| formula | symmetry | functional | remark | result |
|---|---|---|---|---|
| BiPt2Y5 | I4/mcm | r2SCAN meta-GGA | - | net magnetic moment 0.00 μB/formula unit |
| Mn2Ge | P63/mmc | DFT-LDA | other calculations of this phase find no net moment | magnetic moment 3.43 μB per formula unit |
| Ir8Mn | I4/mmm | rev-vdW-DF2 | - | magnetic moment 1.27 μB/formula unit |
| CuP2CrSe6 | C2 | rev-vdW-DF2 | - | magnetic moment 3.0 μB per formula unit |